{"formula": "Ag2CaSbS4", "sg": "I-4m2, tetragonal", "xc": "r2SCAN", "magnitude of e²qQ/h at the Sb site [MHz]": 64.0, "highest zero-field quadrupole resonance frequency of the Sb nuclei [MHz]": 19.2}
{"formula": "GdPd2Ge2", "sg": "I4/mmm", "xc": "r2SCAN", "magnitude of e²qQ/h at the Pd site [MHz]": 29.3, "highest zero-field quadrupole resonance frequency of the Pd nuclei [MHz]": 8.78, "main component V_zz of the EFG tensor at Ge [×10²¹ V/m²]": 4.84, "quadrupole asymmetry parameter for germanium": 0.02, "magnitude of e²qQ/h at the Ge site [MHz]": 22.9, "highest zero-field quadrupole resonance frequency of the Ge nuclei [MHz]": 3.82}
{"formula": "NiGeAs4", "sg": "P2_1/c, monoclinic", "xc": "r2SCAN", "magnitude of e²qQ/h at the Ge site [MHz]": 5.83, "highest zero-field quadrupole resonance frequency of the Ge nuclei [MHz]": 0.932}
{"formula": "Zn2NiHf", "sg": "Cmcm, orthorhombic", "xc": "r2SCAN", "magnitude of e²qQ/h at the Ni site [MHz]": 12.5, "highest zero-field quadrupole resonance frequency of the Ni nuclei [MHz]": 6.37, "main component V_zz of the EFG tensor at Zn [×10²¹ V/m²]": 3.33, "quadrupole asymmetry parameter for zinc": 0.72, "magnitude of e²qQ/h at the Zn site [MHz]": 9.82, "highest zero-field quadrupole resonance frequency of the Zn nuclei [MHz]": 2.72}
{"formula": "ZnSc2Ge2", "sg": "P4/mbm, tetragonal", "xc": "r2SCAN", "magnitude of e²qQ/h at the Zn site [MHz]": 3.06, "highest zero-field quadrupole resonance frequency of the Zn nuclei [MHz]": 0.918, "main component V_zz of the EFG tensor at Ge [×10²¹ V/m²]": -10.6, "quadrupole asymmetry parameter for germanium": 0.34, "magnitude of e²qQ/h at the Ge site [MHz]": 50.4, "highest zero-field quadrupole resonance frequency of the Ge nuclei [MHz]": 8.31}
{"formula": "CaMn(HAsO4)2·2H2O", "sg": "P-1, triclinic", "xc": "r2SCAN+U+rVV10", "magnitude of e²qQ/h at the Mn site [MHz]": 21.7, "highest zero-field quadrupole resonance frequency of the Mn nuclei [MHz]": 6.47}
{"formula": "(NH4)2NbCl6", "sg": "Fm-3m", "xc": "r2SCAN+rVV10", "magnitude of e²qQ/h at the H site [MHz]": 0.214, "highest zero-field quadrupole resonance frequency of the H nuclei [MHz]": 0.161, "main component V_zz of the EFG tensor at Nb [×10²¹ V/m²]": -14.0, "quadrupole asymmetry parameter for niobium": 0.00, "magnitude of e²qQ/h at the Nb site [MHz]": 109, "highest zero-field quadrupole resonance frequency of the Nb nuclei [MHz]": 18.1}
{"formula": "Zr2TiNi2", "sg": "Immm", "xc": "r2SCAN", "magnitude of e²qQ/h at the Ti site [MHz]": 23.7, "highest zero-field quadrupole resonance frequency of the Ti nuclei [MHz]": 5.01, "main component V_zz of the EFG tensor at Ni [×10²¹ V/m²]": -2.16, "quadrupole asymmetry parameter for nickel": 0.23, "magnitude of e²qQ/h at the Ni site [MHz]": 8.44, "highest zero-field quadrupole resonance frequency of the Ni nuclei [MHz]": 4.26}
{"formula": "C17H13BrN4O2S", "sg": "P-1, triclinic", "xc": "r2SCAN+rVV10", "magnitude of e²qQ/h at the Br site [MHz]": 536, "highest zero-field quadrupole resonance frequency of the Br nuclei [MHz]": 268}
{"formula": "BaCeCuTeSe2", "sg": "Cmcm", "xc": "r2SCAN+rVV10", "magnitude of e²qQ/h at the Cu site [MHz]": 6.65, "highest zero-field quadrupole resonance frequency of the Cu nuclei [MHz]": 3.65, "main component V_zz of the EFG tensor at Te [×10²¹ V/m²]": -13.4, "quadrupole asymmetry parameter for tellurium": 0.61, "main component V_zz of the EFG tensor at Se [×10²¹ V/m²]": 11.1, "quadrupole asymmetry parameter for selenium": 0.07}
{"formula": "MnSrOSe", "sg": "P2_1/m, monoclinic", "xc": "r2SCAN", "magnitude of e²qQ/h at the Mn site [MHz]": 63.2, "highest zero-field quadrupole resonance frequency of the Mn nuclei [MHz]": 18.9, "main component V_zz of the EFG tensor at O [×10²¹ V/m²]": 2.26, "quadrupole asymmetry parameter for oxygen": 0.07, "magnitude of e²qQ/h at the O site [MHz]": 1.40, "highest zero-field quadrupole resonance frequency of the O nuclei [MHz]": 0.420}
{"formula": "PtPdNi2Ge2", "sg": "P4mm, tetragonal", "xc": "r2SCAN", "magnitude of e²qQ/h at the Pd site [MHz]": 58.6, "highest zero-field quadrupole resonance frequency of the Pd nuclei [MHz]": 17.6}
{"formula": "C6H14N8NiO2", "sg": "P2_1/c, monoclinic", "xc": "r2SCAN+rVV10", "magnitude of e²qQ/h at the O site [MHz]": 13.0, "highest zero-field quadrupole resonance frequency of the O nuclei [MHz]": 3.60}
{"formula": "RbBiSe2O8", "sg": "P-3, trigonal", "xc": "r2SCAN", "magnitude of e²qQ/h at the Bi site [MHz]": 65.5, "highest zero-field quadrupole resonance frequency of the Bi nuclei [MHz]": 10.9, "main component V_zz of the EFG tensor at Se [×10²¹ V/m²]": -6.74, "quadrupole asymmetry parameter for selenium": 0.00}
{"formula": "ReCaBr6", "sg": "R-3, rhombohedral", "xc": "r2SCAN+rVV10", "magnitude of e²qQ/h at the Re site [MHz]": 27.7, "highest zero-field quadrupole resonance frequency of the Re nuclei [MHz]": 8.24, "main component V_zz of the EFG tensor at Br [×10²¹ V/m²]": 34.1, "quadrupole asymmetry parameter for bromine": 0.22, "magnitude of e²qQ/h at the Br site [MHz]": 254, "highest zero-field quadrupole resonance frequency of the Br nuclei [MHz]": 128}
{"formula": "BiBaRbO4", "sg": "I4mm, tetragonal", "xc": "r2SCAN", "magnitude of e²qQ/h at the Ba site [MHz]": 27.3, "highest zero-field quadrupole resonance frequency of the Ba nuclei [MHz]": 13.6, "main component V_zz of the EFG tensor at Bi [×10²¹ V/m²]": -45.9, "quadrupole asymmetry parameter for bismuth": 0.00, "magnitude of e²qQ/h at the Bi site [MHz]": 468, "highest zero-field quadrupole resonance frequency of the Bi nuclei [MHz]": 78.0}